Calculations on trigonal Li15SnSb2 [P-3m1] with r²SCAN yield a volume of the unit cell (18 atoms) of 321.1 Å³ and a volume per atom of 17.84 Å³. Calculations on rhombohedral Pb2BiNbO6 [R3] with rVV10 yield a volume of the unit cell (hexagonal axes, 30 atoms) of 494.8 Å³.